Ta4NbVN6 in P-6, No. 174 was studied in MACE-MPA-0 (machine-learned potential), where its unit cell volume (Z = 1) equals 131.3 Å³ and its volume per atom equals 10.95 Å³.
Li2ICl in P-4m2, No. 115 was studied in r²SCAN, where its unit-cell volume equals 104.6 Å³ and its number of formula units Z equals 1.